First-principles data

With r2SCAN+U, we obtain for CuAgF4 (P2_1/c, #14) a Cu–F nearest-neighbor distance of 1.89 angstrom and an Ag–F nearest-neighbor distance of 2.07 angstrom. With r²SCAN, we obtain for GaRh3Ca2 (R-3m, #166) a Rh–Ga nearest-neighbor distance of 2.57 angstrom and a Ca–Rh nearest-neighbor distance of 2.96 angstrom. Calculations on C24H32N10NiO10 (P-1) with r2SCAN+rVV10 yield a Ni–N nearest-neighbor distance of 2.08 angstrom. With r²SCAN, we obtain for Fr2MgFeC6N6 (Fm-3m, #225) a C–N nearest-neighbor distance of 1.17 angstrom, a Fe–C nearest-neighbor distance of 1.88 angstrom, a Mg–N nearest-neighbor distance of 2.16 angstrom and a Fr–N nearest-neighbor distance of 3.71 angstrom.